* monoclinic InAg [No. 12]: r2SCAN-L cell volume 86.08 Å³, number of formula units Z 2
* B2 CuPd [No. 221]: PBE cell volume (Z = 1) 27.35 Å³
* rhombohedral HfBaP2 [No. 166]: PET-OMat-S (machine-learned potential) cell volume (hexagonal axes, Z = 3) 296.8 Å³
* H2SeO4 [P212121]: MACE-MPA-0+D3(BJ) (machine-learned potential) cell volume 339.4 Å³, number of formula units Z 4
* tetragonal BiEr2S2 [No. 139]: PBEsol cell volume (10 atoms) 263.2 Å³
* monoclinic AuRb4Cl5 [No. 12]: r2SCAN+rVV10 cell volume 588.0 Å³, number of formula units Z 2
* trigonal AlGaAsP [No. 156]: r2SCAN+D3(BJ) cell volume 85.14 Å³, number of formula units Z 1
* orthorhombic LiMoO6As [No. 33]: r2SCAN+rVV10 cell volume 403.2 Å³, number of formula units Z 4, volume per atom 11.20 Å³
* monoclinic W3NbTe8 [No. 6]: PBE+D3(BJ) cell volume (Z = 1) 295.3 Å³, volume per atom 24.61 Å³
* orthorhombic MoTa3 [No. 71]: PET-OMat-S (machine-learned potential) cell volume 140.6 Å³, number of atoms in the cell 8, volume per atom 17.57 Å³
* antiperovskite La3InN [Pm-3m]: TPSS cell volume 133.8 Å³, number of formula units Z 1, volume per atom 26.76 Å³
* V6CS2 [C2/m]: r2SCAN cell volume (18 atoms) 212.6 Å³